Simulation summary

| Formula | Space group | Method | Partial DOS of La 5d states at E_F per eV and La atom | Partial DOS of La 4f states at E_F per eV and La atom | Partial DOS of Rh 4d states at E_F per eV and Rh atom | Partial DOS of Sn 5s states at E_F per eV and Sn atom | Partial DOS of Sn 5p states at E_F per eV and Sn atom | Partial DOS of Si 3p states at E_F per eV and Si atom |
|---|---|---|---|---|---|---|---|---|
| LaRh6Sn3Si | P-6m2 | DFT (r2SCAN) | 0.37 | 0.053 | 0.62 | 0.024 | 0.17 | 0.12 |